formula, symmetry, system, theory, remark, highest optical phonon frequency at Γ [cm⁻¹]
NbRh2, Cmcm, on the lattice of WRh2, PBEsol, without LO-TO splitting, 239
Ca3MnN3, Cmcm, -, r2SCAN, without LO-TO splitting, 755
Mn2CoPd, P4/mmm, -, PBEsol, without LO-TO splitting, 286
Ba2ZnSeO6, Fm-3m, -, vdW-DF3-opt1, without LO-TO splitting, 591
hcp Fe, P6_3/mmc, -, PET-OMat-S (machine-learned potential), without LO-TO splitting, 294
BaLaS2F, P4/nmm, -1% biaxial strain in the (100) plane, HSE06, without LO-TO splitting, 380
Ba2InO3Br, P4/nmm, +1% biaxial strain in the (001) plane, PBEsol, without LO-TO splitting, 574
Pb3Sn2S4Se, R3m, -, r2SCAN, without LO-TO splitting, 234